r²SCAN gives LaPd2PtGe (space group I4mm, #107) a quadrupole coupling size (Pd) of 55.5 MHz, a highest NQR line (Pd) of 16.4 MHz, a field gradient Vzz (Ge) of -5.83 ×10²¹ V/m², a field gradient's asymmetry (Ge) of 0.00, a quadrupole coupling size (Ge) of 27.6 MHz and a highest NQR line (Ge) of 4.61 MHz.